When a 2D slab of rhombohedral graphite (C) [#166] (1 layer) is calculated with rev-vdW-DF2, the cleavage energy E_cl is 0.36 J/m².
When a 2D slab of S3Sb2 [#12] (3 layers) is calculated with PET-OMAD-S+D3(BJ) (machine-learned potential), the cleavage energy E_cl is 0.55 J/m².
We ran PBE+D3(BJ) on a 2D slab of S3SeSnV [#11] (1 layer) and found that its cleavage energy E_cl is 0.41 J/m².
When a 2D slab of CdI2-type Cl2Mg (4 layers) is calculated with PBE+D3(BJ), the cleavage energy E_cl is 0.21 J/m².
When a 2D slab of HfSe8Sn3 [#164] (1 layer) is calculated with PBE+D3(BJ), the cleavage energy E_cl is 0.37 J/m².
We ran PBE+D3(BJ) on a 2D slab of SSeW [#160] (3 layers) and found that its cleavage energy E_cl is 0.65 J/m².
We ran DFT-LDA on a 2D slab of 3R-S2W (1 layer) and found that its cleavage energy E_cl is 0.20 J/m².
We ran rev-vdW-DF2 on a 2D slab of PbS2Sn [#11] (3 layers) and found that its cleavage energy E_cl is 0.48 J/m².
We ran rev-vdW-DF2 on a 2D slab of Cl2O2PbSn [#7] (2 layers) and found that its cleavage energy E_cl is 0.17 J/m².
We ran rev-vdW-DF2 on a 2D slab of MoS4W [#51] (2 layers) and found that its cleavage energy E_cl is 0.49 J/m².
We ran r2SCAN+D3(BJ) on a 2D slab of CdI2-type HfSe2 (1 layer) and found that its cleavage energy E_cl is 0.33 J/m².
When a 2D slab of Ge2SSe [#26] (2 layers) is calculated with rVV10, the cleavage energy E_cl is 0.54 J/m².
We ran r2SCAN+D3(BJ) on a sheet of CdCl2 [R-3m] (5 layers) and found that its cleavage energy E_cl is 0.20 J/m².
When a 2D slab of rhombohedral Br3Cr (2 layers) is calculated with DFT-LDA, the cleavage energy E_cl is 0.24 J/m².
When a 2D slab of BiSb3Te6 [#6] (2 layers) is calculated with PBE+D3(BJ), the cleavage energy E_cl is 0.48 J/m².
When a 2D slab of Al2SSe [#160] (1 layer) is calculated with CHGNet 0.3.0+D3(BJ) (machine-learned potential), the cleavage energy E_cl is 0.59 J/m².
When a sheet of InGaSe2 [P-3m1] (3 layers) is calculated with PBE+D3(BJ), the cleavage energy E_cl is 0.30 J/m².
When a 2D slab of Ga2NiS4 [#164] (1 layer) is calculated with PBE+D3(BJ) (remark: not the ground state), the cleavage energy E_cl is 0.31 J/m².
When a 2D slab of In6SSe3Te2 [#8] (1 layer) is calculated with revPBE+D3(BJ) (remark: doubtful: it includes the strain energy of another functional's geometry), the cleavage energy E_cl is 0.47 J/m².
When a 2D slab of BrIn2P [#31] (2 layers) is calculated with PBE+D3(BJ), the cleavage energy E_cl is 0.21 J/m².
When a 2D slab of InS [#194] (3 layers) is calculated with PET-MAD-S 1.6+D3(BJ) (machine-learned potential), the cleavage energy E_cl is 0.32 J/m².
We ran PBE+D3(BJ) on a 2D slab of Te2Zr [#164] (3 layers) and found that its cleavage energy E_cl is 0.60 J/m².
When a 2D slab of CdI2-type HfS2 (1 layer) is calculated with r2SCAN+rVV10, the cleavage energy E_cl is 0.28 J/m².
We ran PBE+D3(BJ) on a 2D slab of BiC2V [#156] (2 layers) and found that its cleavage energy E_cl is 0.66 J/m².